Simulation summary

tetragonal TlPdPS$_{4}$ [I4/mcm]
functional: r²SCAN+rVV10
m$_{h}$* (ab plane): 0.54 m_0
effective hole mass along the crystallographic c axis: 1.4 m_0